Ni2SnCuIn2 [P3m1] by DFT-PBEsol -> volume of the unit cell 105.1 Å³, number of atoms in the cell 6
LiInW2O8 [C2/c] by DFT-r2SCAN -> volume of the unit cell 553.4 Å³, number of formula units Z 4
MgSc2In [C2/m] by PET-OMat-S (machine-learned potential) -> volume of the unit cell 180.5 Å³, number of atoms in the cell 8
Sc2ZrRu2CuAg [I4mm] by DFT-r2SCAN -> volume of the unit cell 234.6 Å³, number of formula units Z 2
ordered CoSi0.25Ge0.75 [Cm] by SevenNet-l3i5 (machine-learned potential) -> volume of the unit cell (16 atoms) 209.8 Å³
Co [Fm-3m] by DFT-PBEsol -> volume of the unit cell (4 atoms) 41.62 Å³
Cs2CdGeS3O [P1] by DFT-HSE06 -> volume of the unit cell (8 atoms) 229.0 Å³
HfTiSi2 [Pmc21] by DFT-PBE -> volume of the unit cell 129.1 Å³, number of formula units Z 2
rhombohedral Al4C3 by PBE+D3(BJ) -> volume of the unit cell (hexagonal axes, 21 atoms) 241.2 Å³, volume per atom 11.49 Å³
RuCoNi2Si8 [P2/m] by DFT-PBE -> volume of the unit cell 164.0 Å³, number of atoms in the cell 12
CuAg2Ni3O6 [C2/m] by DFT-PBEsol (remark: doubtful: it relaxed to a cell whose proportions differ from the given one's by over 8%) -> volume of the unit cell 258.2 Å³, number of formula units Z 2
PbH3F [Pnma] by rVV10 -> volume of the unit cell (20 atoms) 294.2 Å³
BeCO3 [Cc] by PBE0 -> volume of the unit cell 215.8 Å³, number of formula units Z 4
CuPt7Au [Imm2] by DFT-PBEsol -> volume of the unit cell 266.9 Å³, number of formula units Z 2
ordered ZrVAl0.75Ga0.25 [Amm2] by SOGGA11 -> volume of the unit cell (24 atoms) 438.3 Å³
Sc4PdAg [Cmmm] by DFT-PBEsol -> volume of the unit cell 245.1 Å³, number of atoms in the cell 12
TlGa3As4 [I-42m] by DFT-r2SCAN -> volume of the unit cell 391.7 Å³, number of atoms in the cell 16
Li2BaCaAs2 [P-3m1] by DFT (LDA) -> volume of the unit cell 131.8 Å³, number of formula units Z 1
NaNbO3 [R3m] by DFT-r2SCAN -> volume of the unit cell (hexagonal axes, Z = 3) 186.4 Å³, volume per atom 12.43 Å³
TlIn2Br3 [P21/m] by r2SCAN+rVV10 -> volume of the unit cell (Z = 2) 381.7 Å³
Al6PAs4Sb [Pmm2] by DFT-PBEsol -> volume of the unit cell (12 atoms) 281.6 Å³
Zr5Fe [C2/m] by DFT-PBEsol -> volume of the unit cell 240.2 Å³, number of atoms in the cell 12, volume per atom 20.02 Å³
SrIn [Pm-3m] by DFT-HSE06 -> volume of the unit cell (2 atoms) 67.12 Å³, volume per atom 33.56 Å³
LiHf4Te8 [C2/m] by r2SCAN+rVV10 -> volume of the unit cell 755.0 Å³, number of formula units Z 2
K2ReCl5F [I4mm] by r2SCAN+rVV10 -> volume of the unit cell 441.9 Å³, number of atoms in the cell 18, volume per atom 24.55 Å³
zinc-blende GaN [F-43m] by PBE+D3 -> volume of the unit cell 95.85 Å³, number of atoms in the cell 8
B2 LuZn by DFT-r2SCAN -> volume of the unit cell 41.42 Å³, number of atoms in the cell 2
BaAg2SiSe2Te2 [Fmm2] by PET-OMAD-S (machine-learned potential) -> volume of the unit cell 897.3 Å³, number of atoms in the cell 32
Li8Ti12B32F [R3m] by DFT-r2SCAN -> volume of the unit cell (hexagonal axes) 1499 Å³, number of formula units Z 3
KLaMoO4 [I4mm] by DFT-PBE -> volume of the unit cell (14 atoms) 200.9 Å³, volume per atom 14.35 Å³
ordered LiTa0.5Nb0.5O3 [R3] by PBE+U -> volume of the unit cell (hexagonal axes, 30 atoms) 327.7 Å³
LiAuCl2 [P42/mcm] by r2SCAN+rVV10 -> volume of the unit cell (8 atoms) 200.1 Å³